First-principles data

[r2SCAN meta-GGA] Th₃Ge₂ [P4/mbm, No. 127]: isochoric heat capacity (50 K) = 60.5 J/(mol K), isochoric heat capacity (100 K) = 100.0 J/(mol K), isochoric heat capacity (200 K) = 117.5 J/(mol K), isochoric heat capacity (298 K) = 121.5 J/(mol K), isochoric heat capacity (600 K) = 124.0 J/(mol K), isochoric heat capacity (1000 K) = 124.5 J/(mol K)
[r2SCAN+rVV10] Rb₄CdBr₆ [R3̄c, No. 167]: vibrational entropy (50 K) = 122 J/(mol K), vibrational entropy (100 K) = 271 J/(mol K), vibrational entropy (200 K) = 448 J/(mol K), vibrational entropy (298 K) = 554 J/(mol K), vibrational entropy (600 K) = 745 J/(mol K), vibrational entropy (1000 K) = 884 J/(mol K)
[r2SCAN meta-GGA] LaPdCuIn [R3m, No. 160]: energy above hull = 112 meV/atom, cohesive energy = 4.13 eV/atom, states at Fermi level = 0.79 per eV per atom, unenhanced Sommerfeld coefficient = 7.44 mJ/(mol K²), density = 8.04 g/cm³
[r2SCAN+U] BaNiF₅ [P2₁2₁2₁, No. 19]: vibrational entropy (50 K) = 16.1 J/(mol K), vibrational entropy (100 K) = 52.5 J/(mol K), vibrational entropy (200 K) = 123.2 J/(mol K), vibrational entropy (298 K) = 177.8 J/(mol K), vibrational entropy (600 K) = 289.1 J/(mol K), vibrational entropy (1000 K) = 375.2 J/(mol K)
[r2SCAN+rVV10] PaHSI [R3m, No. 160]: energy above hull = 13 meV/atom, cohesive energy = 4.69 eV/atom, states at Fermi level = 0.44 per eV per atom, unenhanced Sommerfeld coefficient = 4.16 mJ/(mol K²), density = 6.90 g/cm³, formation energy with spin-orbit coupling = -1.260 eV/atom
[r2SCAN meta-GGA] AgRh₅S₈ [F4̄3m, No. 216]: energy above hull = 67 meV/atom, cohesive energy = 4.35 eV/atom, states at Fermi level = 0.40 per eV per atom, unenhanced Sommerfeld coefficient = 13.2 mJ/(mol K²), density = 5.88 g/cm³
[r2SCAN+rVV10] CaLa2ScBi4 [P2/m]: energy above hull = 77 meV/atom, cohesive energy = 4.16 eV/atom, states at Fermi level = 0.46 per eV per atom, unenhanced Sommerfeld coefficient = 8.72 mJ/(mol K²), density = 7.52 g/cm³, formation energy with spin-orbit coupling = -1.040 eV/atom
[PBEsol+DMFT] VGe₂ (vanadium digermanide) [P6₂22, No. 180], using the TiGe₂ cell parameters: electronic heat capacity coefficient γ = 9.783 mJ/(mol K²)
[r2SCAN meta-GGA] TiPd₆Ag [P4/mmm, No. 123]: energy above hull = 19 meV/atom, cohesive energy = 4.39 eV/atom, states at Fermi level = 0.74 per eV per atom, unenhanced Sommerfeld coefficient = 13.92 mJ/(mol K²), density = 10.9 g/cm³
[PBEsol+DMFT] RhZn₂Ga [P2₁/m, No. 11]: electronic heat capacity coefficient γ = 3.476 mJ/(mol K²)
[r2SCAN meta-GGA] CaInIrO₆ [P3̄1c, No. 163]: energy above hull = 120 meV/atom, cohesive energy = 4.68 eV/atom, states at Fermi level = 0.37 per eV per atom, unenhanced Sommerfeld coefficient = 7.74 mJ/(mol K²), density = 6.11 g/cm³, formation energy with spin-orbit coupling = -1.504 eV/atom
[PBEsol+DMFT] W3MoCu2Al10 [P4/mmm], +0.5% biaxial strain in the (001) plane: electronic heat capacity coefficient γ = 4.53 mJ/(mol K²)
[PBEsol+DMFT] PdPt₅ [C2/m, No. 12]: electronic heat capacity coefficient γ = 25.164 mJ/(mol K²)
[DFT (PBEsol)] Ga₂O₃ (gallium(III) oxide) [R3̄, No. 148]: lowest optical phonon at the zone centre (negative if imaginary) = 131.9 cm⁻¹, mean linear thermal expansion coefficient at 300 K = 5.880 10⁻⁶/K, mean Grüneisen parameter at 300 K = 0.972, heat capacity at constant pressure at 300 K = 95.15 J/(mol K), entropy at 298.15 K = 88.95 J/(mol K); vs experiment: Ga2O3 (C2/m): linear thermal expansion coefficient 7 10⁻⁶/K, standard entropy 20.23 cal/(mol K) (298 K); Ga2O3 (β, C2/m): heat capacity 92.05 J/(mol K) (300.79 K, corrected for impurities)
[r2SCAN meta-GGA] Mn₄Ge₇ [P4̄c2, No. 116]: energy above hull = 163 meV/atom, cohesive energy = 3.59 eV/atom, states at Fermi level = 0.13 per eV per atom, unenhanced Sommerfeld coefficient = 3.3 mJ/(mol K²), density = 7.40 g/cm³
[r2SCAN meta-GGA] TiPd₄Pt₃ [Immm, No. 71]: energy above hull = 0.0 meV/atom, cohesive energy = 5.25 eV/atom, states at Fermi level = 0.74 per eV per atom, unenhanced Sommerfeld coefficient = 13.84 mJ/(mol K²), density = 14.66 g/cm³, formation energy with spin-orbit coupling = -0.473 eV/atom